Calculated properties

r2SCAN run on monoclinic TaNbO5 (Cc), 300 K finished: lattice thermal conductivity within one 100 nm grain (a) = 2.9 W/(m K), lattice thermal conductivity within one 100 nm grain (b) = 2.2 W/(m K), lattice thermal conductivity within one 100 nm grain (c) = 1.8 W/(m K)
r2SCAN run on MgAl2S4 (Pnma), at 600 K finished: lattice thermal conductivity within one 100 nm grain (a) = 1.6 W/(m K), lattice thermal conductivity within one 100 nm grain (b) = 2.5 W/(m K), lattice thermal conductivity within one 100 nm grain (c) = 3.0 W/(m K)